{"formula": "HoMg (111)/HfS₂ (0001) Schottky contact", "xc": "r²SCAN+rVV10 with HSE06 band edges", "remark": "this method failed a lab check: a barrier's change between two metals on one substrate; 4f levels left out", "electron barrier [eV]": 0.32, "hole barrier [eV]": 1.53}
{"formula": "tetragonal YTaPt₆", "sg": "P4/mmm", "xc": "r²SCAN", "shear modulus [GPa]": 102, "Young's modulus [GPa]": 266, "Poisson ratio": 0.30, "density [g/cm³]": 18.2, "hydrostatic bulk modulus [GPa]": 225, "universal anisotropy index": 0.12}
{"formula": "Ca3Ga2Sn2SiO12", "sg": "I41/acd", "xc": "r²SCAN", "remark": "without LO-TO splitting", "highest zone-center phonon frequency [cm⁻¹]": 939}
{"formula": "hcp Er", "xc": "BLYP", "elastic constant C33 [GPa]": 83.1, "elastic constant C44 [GPa]": 26.4, "elastic constant C66 [GPa]": 26.9, "experiment": "C33 84.7 GPa (hexagonal, single crystal, 298 K), C44 26.45 GPa (hcp, 300 K, adiabatic)"}
{"formula": "rhombohedral CaZn₂Si", "sg": "R-3m", "xc": "optB88-vdW", "formation energy [eV per atom]": -0.2}
{"formula": "Cs2BaAs2O6", "sg": "C2/m", "xc": "r²SCAN", "energy above hull [meV/atom]": 41, "cohesive energy [eV/atom]": 4.38, "density [g/cm³]": 4.64}
{"formula": "trigonal Tl₂Bi₂SnO₆", "sg": "P-3", "xc": "r²SCAN+rVV10 shifted to the HSE06 gap", "refractive index at long wavelengths": 2.27, "electronic permittivity": 5.17, "refractive index at 589 nm": 2.39, "birefringence at long wavelengths": 0.005, "birefringence at 589 nm": 0.001, "onset of direct absorption at 1 per μm [eV]": 3.16}
{"formula": "tetragonal NdMg₄Ga₂", "sg": "P4₂/mnm", "case": "(211) surface", "xc": "r²SCAN", "work function [eV]": 3.7}
{"formula": "tetragonal Co₂NiGa", "sg": "P4/mmm", "case": "spins parallel", "xc": "TM", "net magnetic moment [μB per atom]": 0.8}
{"formula": "tetragonal MgAg₃Zn₂", "sg": "P4/mmm", "xc": "r²SCAN", "quadrupole coupling size (Zn) [MHz]": 0.487, "highest NQR line (Zn) [MHz]": 0.146}
{"formula": "BaHCl", "sg": "P4/nmm", "xc": "r²SCAN+rVV10", "shear modulus [GPa]": 20, "Young's modulus [GPa]": 51}
{"formula": "Cr₃Si (110) on a ZrSi₂ (010) substrate", "xc": "r²SCAN+rVV10", "work of separation [J/m²]": 5.28, "shortest distance across [Å]": 2.25}